Computed values

HSEsol predicts that ordered Sc0.75In0.25N (P4/mmm) (uniaxially strained by +0.5% along [001]) has a computed min. direct gap of 1.302 eV. r²SCAN predicts that Li2FePd3O8 (R-3m) has a formation energy per atom of -1.1 eV atom⁻¹. r²SCAN gives YNiZn3 (P2_1/m) a density of states at the Fermi level of 0.62 per eV per atom. r²SCAN gives Sm4GaSbS9 (Aea2) (remark: 4f levels left out) a computed band gap of 2.6 eV. In the lab, it shows an optical gap of 2.23 eV (orthorhombic). HSE06 + spin-orbit coupling predicts that electrons in RbScS2 (R-3m) has a Seebeck coefficient at room temperature and a carrier concentration of 1e+18 cm⁻³ of -554 uV/K, a Seebeck coefficient at room temperature and a carrier concentration of 1e+19 cm⁻³ of -357 uV/K, a Seebeck coefficient at room temperature and a carrier concentration of 1e+20 cm⁻³ of -172 uV/K and a Seebeck coefficient at room temperature and a carrier concentration of 1e+21 cm⁻³ of -50 uV/K. r²SCAN predicts that Sc5ZrRh4 (P4/mmm) (remark: metallic, and in good metals electrons carry most of the heat) has a Pugh ratio (K/G) of 2.39, a compressional wave velocity of 5.26 km/s, a transverse acoustic velocity of 2.73 km/s, a Debye-averaged speed of sound of 3.05 km/s, a TD of 347 K and a minimum phonon thermal conductivity of 0.87 W/m·K. BLYP gives full-Heusler TaRu2Al a mean atomic volume of 15 Å3/atom. r²SCAN predicts that ScFe2SiC (Cmcm) has a formation energy per atom of -0.4 eV atom⁻¹. r²SCAN predicts that Ti4TaAl5 (P4/mmm) has a formation energy per atom of -0.4 eV atom⁻¹. HSE06 gives RbCuCrF6 (C2) a computed Eg (direct) of 4.19 eV. r2SCAN+rVV10 gives BaSrCdAs2 (Cmc2_1) a Sr NQCC (absolute value) of 21.8 MHz, a highest-frequency Sr NQR line of 3.62 MHz, a Vzz at the Cd nucleus of 4.82 ×10²¹ V/m² and a cadmium electric field gradient (EFG) asymmetry parameter of 0.99. r2SCAN+rVV10 predicts that NaAg2PtBr8 (P2/m) has a Vzz at the Na nucleus of 0.43 ×10²¹ V/m², a sodium electric field gradient (EFG) asymmetry parameter of 0.76, a Na NQCC (absolute value) of 1.08 MHz, a highest-frequency Na NQR line of 0.589 MHz, a Vzz at the Ag nucleus of -2.97 ×10²¹ V/m² and a silver electric field gradient (EFG) asymmetry parameter of 0.14.